Simulation summary

* Nb2MoO8 (C2/m, No. 12), lattice fixed to that of V2MoO8: LDA electronic density of states near the Fermi level (within about 0.4 eV) 0.128 states/eV per atom
* CdPtSi (Pnma, No. 62), lattice fixed to that of MgPtSi: MS2 electronic density of states near the Fermi level (within about 0.4 eV) 0.310 states/eV per atom
* InRuO3 (Pnma, No. 62): WC electronic density of states near the Fermi level (within about 0.4 eV) 0.612 states/eV per atom, spin polarization around the Fermi energy -21.51 %, largest atomic spin magnetic moment 0.522 μB
* TaMo4Se10 (P1): r2SCAN+D3(BJ) electronic density of states near the Fermi level (within about 0.4 eV) 0.334 states/eV per atom
* Nb2AlC MAX phase (P63/mmc, No. 194), aluminum-site lithium, 1 of 8 replaced: PBEsol electronic density of states near the Fermi level (within about 0.4 eV) 0.414 states/eV per atom
* Cu3Sn (P63/mmc, No. 194), tin-site gold, 1 of 6 replaced: PBEsol electronic density of states near the Fermi level (within about 0.4 eV) 0.294 states/eV per atom
* Hf3Nb3TiC7 (Cm, No. 8), neutral missing hafnium atom (site 1 of 3), 42-site supercell: PBEsol electronic density of states near the Fermi level (within about 0.4 eV) 0.297 states/eV per atom
* BaYZn2Ge2 (P63/mmc, No. 194): HSE06 electronic density of states near the Fermi level (within about 0.4 eV) 0.447 states/eV per atom
* CuGa4MnSe8 (R3m), +3% biaxial strain in the (0001) plane: HSE06 electronic density of states near the Fermi level (within about 0.4 eV) 0.143 states/eV per atom, spin polarization around the Fermi energy 90.12 %, largest atomic spin magnetic moment 4.339 μB, E_strained − E_unstrained 15.79 meV per atom, mean in-plane stress σ∥ (positive = tensile) 3.755 GPa
* τ-Co20Al3B6, boron-site oxygen, 1 of 6 replaced: PBEsol electronic density of states near the Fermi level (within about 0.4 eV) 1.112 states/eV per atom, spin polarization around the Fermi energy -42.03 %, total spin magnetic moment of the cell 17.48 μB, largest atomic spin magnetic moment 1.318 μB
* ordered Y2Si0.5Ge0.5S (I-4m2, No. 119), germanium-site arsenic, 1 of 4 replaced: SOGGA electronic density of states near the Fermi level (within about 0.4 eV) 0.212 states/eV per atom
* NbW2Mo8 (C2/m, No. 12), (001)-plane biaxial strain: +2.4%: rev-vdW-DF2 electronic density of states near the Fermi level (within about 0.4 eV) 0.603 states/eV per atom
* HfNb3V2N6 (P3m1, No. 156), neutral missing vanadium atom (site 1 of 2), 48-site supercell: r2SCAN electronic density of states near the Fermi level (within about 0.4 eV) 0.358 states/eV per atom
* Co5Cu2 (R-3m, No. 166), copper-site silver, dopant: Ag, 12.5%: PBEsol electronic density of states near the Fermi level (within about 0.4 eV) 0.921 states/eV per atom, spin polarization around the Fermi energy -59.99 %, total spin magnetic moment of the cell 31.91 μB, largest atomic spin magnetic moment 1.654 μB
* PtAuCuIn (F222, No. 22): r2SCAN electronic density of states near the Fermi level (within about 0.4 eV) 0.309 states/eV per atom
* Y4Ir2Pd (R-3m), Lu substituting for Y (7-fold site), 1 in 16: vdW-DF-cx electronic density of states near the Fermi level (within about 0.4 eV) 0.521 states/eV per atom
* La4AlInO (I4mm, No. 107): AM05 electronic density of states near the Fermi level (within about 0.4 eV) 0.992 states/eV per atom
* Ti2Pt2NiCuAl2 (P-4m2, No. 115), copper-site gallium, 1 of 4 replaced: r2SCAN+rVV10 electronic density of states near the Fermi level (within about 0.4 eV) 0.545 states/eV per atom
* Zr8C3N4O (R-3m, No. 166): r2SCAN+D3(BJ)-ATM electronic density of states near the Fermi level (within about 0.4 eV) 0.259 states/eV per atom
* infinite-layer CaCuO2, copper-site cadmium, dopant: Cd, 25%: HSE06 electronic density of states near the Fermi level (within about 0.4 eV) 0.120 states/eV per atom
* L12 TaCo3 (Pm-3m, No. 221): PBEsol electronic density of states near the Fermi level (within about 0.4 eV) 1.069 states/eV per atom
* La2AgAuIn6 (P4mm, No. 99), 1:1 superlattice: r2SCAN (remark: doubtful: differences from other cells or methods may come from unequal k-meshes, smearings or other settings) electronic density of states near the Fermi level (within about 0.4 eV) 0.329 states/eV per atom
* TiTaVC2 (C2, No. 5): optB88-vdW electronic density of states near the Fermi level (within about 0.4 eV) 0.511 states/eV per atom
* Ta3TiV2C6 (P3m1): HISS electronic density of states near the Fermi level (within about 0.4 eV) 0.292 states/eV per atom